Formula  Symmetry  Theory  Result
Y2ScGaN4  P2/m  DFT (PBEsol)  cell volume 99.11 Å³; number of atoms in the cell 8
LiAlHf2O6  Pmm2  MACE-MPA-0 (machine-learned potential)  cell volume (10 atoms) 129.0 Å³
MoOS  R3m, no. 160  r2SCAN+rVV10  cell volume (hexagonal axes, Z = 3) 127.4 Å³; volume per atom 14.16 Å³
NaPuF$_4$  P$\bar{6}$, no. 174  r2SCAN meta-GGA  cell volume (Z = 3) 241.2 Å³
TiGeSe$_3$  Pnma, no. 62  r2SCAN+D4  cell volume (Z = 4) 480.2 Å³; volume per atom 24.01 Å³
Cd$_3$Mg$_3$S$_4$Te$_2$  P3m1, no. 156  DFT (PBEsol)  cell volume (12 atoms) 320.9 Å³; volume per atom 26.74 Å³
LiPtF6  R-3  r2SCAN meta-GGA  cell volume (hexagonal axes, 24 atoms) 288.2 Å³; volume per atom 12.01 Å³
Na4VCr3O8  C2/m  PBE+U  cell volume (32 atoms) 346.2 Å³
vacancy-ordered double perovskite cesium hexaiodostannate  -  DFT (PBEsol)  cell volume 1543 Å³; number of atoms in the cell 36
SrPtSi$_3$  I4mm, no. 107  r2SCAN meta-GGA  cell volume 185.2 Å³; number of atoms in the cell 10
NiMn2ReO6  P21/c  r2SCAN+U  cell volume 210.0 Å³; number of formula units Z 2
Cs$_2$AuC$_6$  P$\bar{3}$m1, no. 164  DFT (PBE)  cell volume (Z = 1) 180.7 Å³
LiScMg$_2$Cr$_4$Si$_4$  P4mm, no. 99  r2SCAN meta-GGA  cell volume (Z = 1) 199.3 Å³; volume per atom 16.61 Å³
PmP$_2$O$_6$Br  P2$_1$, no. 4  r2SCAN+rVV10  cell volume 925.8 Å³; number of atoms in the cell 60
B1 rubidium fluoride  -  PBEsol+D3(BJ)  cell volume (Z = 4) 168.7 Å³
W$_2$HfVS$_8$  Pmm2, no. 25  PBE+D3(BJ)  cell volume 216.4 Å³; number of atoms in the cell 12
In$_4$N$_2$AsSb  P3m1, no. 156  DFT (PBEsol)  cell volume (Z = 1) 179.6 Å³
strontium metatantalate  P4/mmm, no. 123  DFT-LDA  cell volume 119.4 Å³; number of formula units Z 1
HfTi2Sb  Cmcm  r2SCAN meta-GGA  cell volume (16 atoms) 299.4 Å³; volume per atom 18.71 Å³
Cs$_2$NaInBi$_2$  Ibam, no. 72  r2SCAN+rVV10  cell volume (Z = 4) 972.7 Å³
NiZnGe  Pmmm, no. 47  DFT (PBEsol)  cell volume 43.99 Å³; number of atoms in the cell 3; volume per atom 14.66 Å³
CaMg$_4$Zn  Pmma, no. 51  r2SCAN meta-GGA  cell volume (Z = 2) 288.1 Å³
α-cristobalite silicon dioxide  -  DFT (PBE)  cell volume 183.2 Å³; number of formula units Z 4
MoSn4S10  P-3m1  vdW-DF-cx  cell volume 321.2 Å³; number of formula units Z 1; volume per atom 21.41 Å³
CaTiO3  P4mm  PET-OMat-S+D3(BJ) (machine-learned potential)  cell volume (5 atoms) 59.27 Å³; volume per atom 11.85 Å³
Al2AsSb  P-4m2  HSE06 hybrid DFT  cell volume 103.9 Å³; number of atoms in the cell 4
FePt$_3$Al  C2/c, no. 15  r2SCAN meta-GGA  cell volume 289.6 Å³; number of atoms in the cell 20
CaRhMnSi$_2$  I$\bar{4}$m2, no. 119  r2SCAN meta-GGA  cell volume 166.2 Å³; number of formula units Z 2
ScZr$_2$Ir$_3$  P$\bar{3}$m1, no. 164  r2SCAN meta-GGA  cell volume (Z = 1) 105.1 Å³
WOs  P-6m2  r2SCAN meta-GGA  cell volume 29.90 Å³; number of atoms in the cell 2; volume per atom 14.95 Å³
MgZn$_4$O$_5$  R3m, no. 160  MACE-MPA-0+D3(BJ) (machine-learned potential)  cell volume (hexagonal axes, 30 atoms) 363.3 Å³; volume per atom 12.11 Å³
Ba$_2$Al$_4$Si$_3$Ge  P$\bar{4}$m2, no. 115  HSE06 hybrid DFT  cell volume (10 atoms) 220.7 Å³